Computed values

Crystal & Symmetry & System & Functional & Core-level-to-VBM binding energy difference [eV] & BE shift [eV] & Initial-state contribution to the core-level shift [eV] & Screening contribution to the core-level shift [eV] \\
\hline
B4C & Cm & B 1s core level, reference: ZrB2, in space group 191 & r2SCAN & 187.16 & -0.74 & -1.61 & 0.87 \\